First-principles data

crystal & space group & case & method & remark & result \\
\hline
cesium thallium cerium bromide CsTl2CeBr6 & P21/c & - & r2SCAN+U & - & Ce atomic magnetic moment μ(Ce) 1.01 μ_B \\
thallium silver scandium fluoride TlAg2ScF6 & R-3 & - & r2SCAN & - & calculated energy band gap 3.80 eV \\
scandium chromium cobalt antimonide ScCrCo2Sb2 & Pmn21 & - & r2SCAN & - & magnetisation μ0M 0.15 T; Fermi-level spin polarization 58 % \\
InZnPTe & R3m & - & PET-OMAD-S (machine-learned potential) & - & Voigt–Reuss–Hill shear modulus 25.95 GPa; polycrystalline Young's modulus (Hill) 67.37 GPa; C11 98.98 GPa; C12 37.97 GPa; C13 30.12 GPa; C33 105.9 GPa \\
MgAlO5As & C2/c & - & r2SCAN & - & number of electrons in occupied 3p states per Al atom 0.7; barycentre of the filled part of the Al 3p band referenced to the valence band edge Ev -4.63 eV; number of electrons in occupied 4s states per As atom 0.5; barycentre of the filled part of the As 4s band referenced to the valence band edge Ev -9.77 eV; number of electrons in occupied 4p states per As atom 1.2; barycentre of the filled part of the As 4p band referenced to the valence band edge Ev -5.96 eV \\
Fe-Pd-Pt compound Fe2Pd8Pt & C2/m & - & r2SCAN & - & Fe atomic magnetic moment μ(Fe) 3.53 μ_B; Pt atomic magnetic moment μ(Pt) 0.35 μ_B \\
NbRbOBr2Cl2 & C2 & - & r2SCAN+rVV10 & - & calculated energy band gap 2.25 eV \\
magnesium vanadium oxide Mg2V3O8 & P63mc & - & r2SCAN+U & - & principal EFG component Vzz at the V site 7.36 ×10²¹ V/m²; V quadrupolar asymmetry parameter ηQ 0.89; V quadrupolar coupling magnitude 9.25 MHz; frequency of the uppermost V NQR line 1.82 MHz \\
La7Y & Fm-3m & - & r2SCAN & - & number of electrons in occupied 5d states per La atom 2.4; barycentre of the filled part of the La 5d band referenced to the Fermi energy -0.91 eV; number of electrons in occupied 4f states per La atom 0.1; barycentre of the filled part of the La 4f band referenced to the Fermi energy -0.56 eV; number of electrons in occupied 4d states per Y atom 1.7; barycentre of the filled part of the Y 4d band referenced to the Fermi energy -0.85 eV \\
Pu7AsBr12 & R-3 & - & r2SCAN+U & - & g(EF) 0.60 per eV per atom \\
lanthanum indium oxide LaInO3 & R-3c & - & r2SCAN & - & calculated energy band gap 3.62 eV \\
NbWTi2O8 & Cmm2 & neutral O vacancy (site 1 of 4), 24-atom cell, from the pure elements & HSE06 & doubtful: it includes the strain energy of another functional's geometry & ΔEf 5.62 eV \\
Na2TiOS2 & P21/c & - & r2SCAN & - & electron m* at 6° relative to the c axis 4.1 m_e; electron effective mass along the b axis 11 m_e; effective mass of electrons at an angle of 6° to the normal of the (100) plane 12 m_e \\
HfNiSi3 & Cmmm & - & r2SCAN & - & Bader partial charge averaged over Hf sites 1.66 e; Bader partial charge averaged over Ni sites -1.42 e; Bader partial charge averaged over Si sites -0.08 e \\
thallium manganese oxide TlMn4O8 & Cm & - & HSE06 & - & calculated minimum direct band gap 2.00 eV \\
Ba-Y-Pd-In compound BaYPd4In2 & P-6m2 & - & r2SCAN & - & principal EFG component Vzz at the Ba site -15.4 ×10²¹ V/m²; Ba quadrupolar asymmetry parameter ηQ 0.00; Ba quadrupolar coupling magnitude 87.7 MHz; frequency of the uppermost Ba NQR line 43.8 MHz; principal EFG component Vzz at the Y site -4.49 ×10²¹ V/m²; Y quadrupolar asymmetry parameter ηQ 0.00 \\
Ca5Ge3/Si(111) & - & - & r2SCAN & - & specific interface energy γi 0.39 J/m² \\
ordered Ge0.5Si0.5S2 & I-4 & Mn-for-Ge substitution, optimal growth conditions for forming the defect & r2SCAN with HSE06 band edges & - & formation energy at the VBM for charge state -1 2.89 eV; formation energy at the VBM for charge state -2 5.43 eV; formation energy at the VBM for charge state -3 9.31 eV \\
WSTe & Imm2 & ultrathin sheet, 1 monolayer & HISS & - & surface ionization energy 5.41 eV \\
calcium copper zinc arsenide Ca3Cu2Zn2As4 & P-3m1 & missing Ca atom, Wyck. 2c, x/a = 0, y/b = 0, z/c = 0.27 & HSE06 & - & ε(0/-1) − Ev 0.00 eV; Ec − ε(0/-1) 0.67 eV; ε(-1/-2) − Ev 0.04 eV; Ec − ε(-1/-2) 0.63 eV \\
Ti-Mo compound Ti5Mo2 & I4/mmm & - & SevenNet-l3i5 (machine-learned potential) & doubtful: it relaxed to a cell whose proportions differ from the given one's by over 8% & Voigt–Reuss–Hill shear modulus 18.21 GPa; polycrystalline Young's modulus (Hill) 52.27 GPa; C11 172.9 GPa; C12 126.6 GPa; C13 118.0 GPa; C33 147.1 GPa \\
BaLaNiS3 & Cmcm & - & r2SCAN + SOC & - & orbital moment per Ni atom (M ∥ a) 0.046 μ_B; orbital magnetic moment of nickel with spins along [−0.01 −0.03 1] 0.053 μ_B \\
VRh3(110) deposited on InGaSb2(100) [zincblende (110)] & - & - & r2SCAN+rVV10 with HSE06 band edges & this method failed a lab check: a barrier's change between two metals on one substrate & n-type barrier height -0.02 eV; p-type barrier height 0.13 eV \\
beta-Si3N4 & P63/m & P on Si's site next to Si on N's site & HSE06 & P_Si–Si_N(0) can rearrange into a lower defect; P_Si–Si_N can rearrange into a lower defect & metastable ε(+1/0) − Ev 1.18 eV; metastable Ec − ε(+1/0) 4.60 eV \\